Computed values

- Cs2EuCl4 [I4/mmm]: r2SCAN+rVV10 DOS effective mass md* of the conduction band 0.44 m₀, effective density of states for electrons at T = 300 K 7.2e+18 per cm³, splitting between the lowest CB and the next like-spin CB 0.00 eV, separation between Ec↑ and Ec↓ 0.05 eV, hole effective mass 20 m₀, density of states effective mass of holes 17 m₀